When monoclinic Pt₂LaGe₂ (space group P2₁/c) is calculated with r²SCAN, the La-site Vzz is -3.32 ×10²¹ V/m², the asymmetry parameter of the electric field gradient at La is 0.48, the modulus of the lanthanum nuclear quadrupole coupling e²Qq/h is 16.5 MHz and the max. NQR freq. (La) is 3.46 MHz.
When 1L-MoSSe/1L-phosphorene is calculated with r²SCAN+rVV10 with HSE06 band edges, the conduction band discontinuity ΔEc (positive if higher in MoSSe) is 0.178 eV.
We ran GGA-PBEsol on the titanium tantalum antimonide TiTaSb (space group I4/mmm) (+5.4% shear strain between [001] and [110]) and found that its frequency of the lowest Γ-point optical mode (negative values denote imaginary frequencies) is 94.61 1/cm.
We ran r²SCAN + SOC on HgSrGeSe₄ (space group Ama2) and found that its valence-band spin splitting is 0.00 meV, its valence-band spin-splitting constant is 0.10 eV Å, its conduction band spin-splitting energy is 3 meV and its spin-splitting parameter α of the conduction band is 0.14 eV Å.
We ran r²SCAN with HSE06's shift on amorphous Ge20Sb5Se50Te25 (remark: a learned potential made the glass; this method failed a lab check: Tauc gap, between like materials) and found that its computed Tauc bandgap Eg is 1.20 eV.
We ran r²SCAN on the vanadium nickel phosphide V₄Ni₂P₃ (space group Amm2) and found that its crystallographic density Dx is 6.39 g/cm3, its E_hull (compound itself excluded from the hull) is 12 meV atom⁻¹, its cohesive energy of the solid is 5.07 eV per atom and its total density of states (TDOS) at EF is 0.45 per eV per atom.
When P-3m1 MgCl2(0001) on Pm-3m CsHgF3(100) is calculated with r²SCAN+rVV10 with HSE06 band edges, the valence band discontinuity ΔEv (positive if higher in MgCl₂) is -2.58 eV and the conduction band discontinuity ΔEc (positive if higher in MgCl₂) is 2.09 eV.
When BaSm2Ti3O10 (space group Cmcm) is calculated with r²SCAN, the second-order elastic constant C44 is 69.1 GPa, the second-order elastic constant C55 is 98.7 GPa and the second-order elastic constant C66 is 47.1 GPa.
When the calcium silver ruthenium oxide Ca₂Ag₃RuO₆ (space group C2/m) is calculated with r²SCAN, the average vibrational frequency of the silver atoms is 106 1/cm, the average vibrational frequency of the calcium atoms is 231 1/cm, the average vibrational frequency of the ruthenium atoms is 251 1/cm and the average vibrational frequency of the oxygen atoms is 427 1/cm.
We ran r²SCAN on Al₂InCNO (space group R3̄m) and found that its atomic volume is 12 Å³ per atom.
We ran r²SCAN on the Ba-Sn compound BaSn₃ (space group P6₃/mmc) and found that its distance between nearest tin atoms is 3.08 angstrom and its nearest-neighbour bond length d(Ba–Sn) is 3.69 angstrom.
We ran r²SCAN on AcRhB₂O₆ (space group R3̄) and found that its E(VB) − E(VB−1) is 0.10 eV.
When the magnesium copper oxide MgCuO₂ (space group Cmme) (-3% uniaxial strain along [010]) is calculated with r²SCAN, the frequency of the lowest Γ-point optical mode (negative values denote imaginary frequencies) is 142.4 1/cm.
When the strontium copper silver arsenide Sr₂CuAgAs₂ (space group P6̄m2) is calculated with r²SCAN, the electron DOS mass mde is 0.073 m_0, the electron effective density of states (Nc) at 300 K is 4.9e+17 cm⁻³, the ΔE to next CB is 0.59 eV, the valence-band hole effective mass is 0.19 m_0, the density of states effective mass of holes is 0.39 m_0 and the 300 K effective density of valence-band states NV is 6.1e+18 cm⁻³.
We ran r²SCAN on the W-Ir-Rh compound WIr₂Rh (space group Amm2) and found that its a-axis lattice constant is 4.381 angstrom, its cell length b is 5.488 angstrom and its c is 9.521 angstrom.
When the (311) surface of TaReB (space group Pmma) is calculated with r²SCAN, the surface energy γ is 3.4 J/m².